MoLa$_2$Te$_3$O$_{12}$ [No. 62] by HSE06 → calculated direct band gap 4.86 eV, calculated E$_g$ (with SOC) 4.82 eV, calculated smallest same-k valence-to-conduction gap with SOC 4.84 eV
Y2TiPt2In3 [Amm2] by r2SCAN → electronic density of states N(E$_F$) with SO coupling 0.51 per eV per atom
SnAt2 [P63mc] by TASK → effective mass of electrons 0.26 m_0
BiGeTe$_3$ [No. 148], temperature: 900, bands: hse06, carriers: holes, doping: 19 by AMSET without the carriers' screening of phonons (r2SCAN's bands fitted to HSE06's, with spin-orbit coupling) → 1/τ$_{POP}$ (holes, pure crystal, 900 K) 150.4 per ps